{"formula": "HfTe2", "sg": "P-3m1", "case": "sheet, 1 layer", "xc": "PBE+D3(BJ)", "energy of cleavage [J/m^2]": 0.51}
{"formula": "2H-tungsten ditelluride", "case": "free-standing 2D crystal, 1-layer", "xc": "rev-vdW-DF2", "energy of cleavage [J/m^2]": 0.35}
{"formula": "BiSbSeTe2", "sg": "R3m", "case": "sheet, 2 layers", "xc": "optB88-vdW", "energy of cleavage [J/m^2]": 0.36}
{"formula": "ZrSSe", "sg": "P3m1", "case": "free-standing 2D crystal, 2L", "xc": "PBE+D3(BJ)", "energy of cleavage [J/m^2]": 0.44}
{"formula": "thallium(I) oxide", "sg": "R-3m", "case": "free-standing 2D crystal, 4L", "xc": "PET-OMat-S+D3(BJ) (machine-learned potential)", "energy of cleavage [J/m^2]": 0.40}
{"formula": "Sn2TiS6", "sg": "C2/m", "case": "free-standing 2D crystal, 2L", "xc": "r2SCAN+D3(BJ)", "energy of cleavage [J/m^2]": 0.32}
{"formula": "PbF4", "sg": "I4/mmm", "case": "sheet, 3 layers", "xc": "PET-OMAD-S+D3(BJ) (machine-learned potential)", "energy of cleavage [J/m^2]": 0.29}
{"formula": "SnTiZr2N4Cl4", "sg": "Fmm2", "case": "free-standing 2D crystal, 1-layer", "xc": "PBE+D3(BJ)", "energy of cleavage [J/m^2]": 0.24}
{"formula": "W2S3Se", "sg": "Cm", "case": "sheet, 1 layer", "xc": "PET-OMat-S+D3(BJ) (machine-learned potential)", "energy of cleavage [J/m^2]": 0.52}
{"formula": "MnCo2O6", "sg": "C2/m", "case": "sheet, 1 layer", "xc": "PBE+D3(BJ)", "energy of cleavage [J/m^2]": 0.31}
{"formula": "3R-gallium selenide", "case": "free-standing 2D crystal, 1-layer", "xc": "PBE+D3(BJ)", "energy of cleavage [J/m^2]": 0.30}
{"formula": "TiGePTe2", "sg": "R3m", "case": "free-standing 2D crystal, 3L", "xc": "LDA", "energy of cleavage [J/m^2]": 0.39}
{"formula": "PbI2", "sg": "P63mc", "case": "sheet, 1 layer", "xc": "PBE+D3(BJ)", "energy of cleavage [J/m^2]": 0.20}
{"formula": "YCl", "sg": "R-3m", "case": "sheet, 2 layers", "xc": "PBE+D3(BJ)", "energy of cleavage [J/m^2]": 0.24}
{"formula": "boron nitride", "sg": "P-6m2", "case": "free-standing 2D crystal, 5L", "xc": "rev-vdW-DF2", "energy of cleavage [J/m^2]": 0.38}
{"formula": "In2AsBi", "sg": "P4mm", "case": "free-standing 2D crystal, 3L", "xc": "r2SCAN+D3(BJ)", "energy of cleavage [J/m^2]": 0.61}